Computed values

Ag2NiO2 [C2/m]; r2SCAN; density: 8.15 g/cm³; energy above competing phases: 8 meV/atom; cohesive energy: 3.85 eV/atom; states at Fermi level: 0.28 per eV per atom
monoclinic K2LiLaBr6 [P2_1/c]; r2SCAN+rVV10; formation energy: -2.04 eV per atom
tetragonal Ag2GaAlO4 [I-4]; r2SCAN; hole mass (in the ab plane): 2.3 m_e
tetragonal Rb2SCl4 [I4/mmm]; r2SCAN (remark: doubtful: two programs disagree under PBEsol); hole mass (harmonic mean over directions): 8.337 m_e
orthorhombic Sc3NiAg [Fmmm]; r2SCAN; states at the Fermi level per eV per atom of its element (Sc 3d): 0.96; states at the Fermi level per eV per atom of its element (Ni 3d): 0.34; states at the Fermi level per eV per atom of its element (Ag 4d): 0.062
cubic Ir(110)/orthorhombic Ag2GeO3(001) stack; r2SCAN+rVV10; shortest distance across: 1.95 Å; interface dipole: -1.12 eV
tetragonal Al3B2Sb5 [I-4m2], -4.5% biaxial strain in the (001) plane, other dimensions held; HSE06 (remark: doubtful: two programs disagree under PBEsol); energy relative to the unstrained cell: 54.78 meV/atom
orthorhombic Ni2Zn [Pnma]; r2SCAN; field gradient Vzz (Zn): -1.34 ×10²¹ V/m²; field gradient's asymmetry (Zn): 0.48; quadrupole coupling size (Zn): 3.96 MHz; highest NQR line (Zn): 1.14 MHz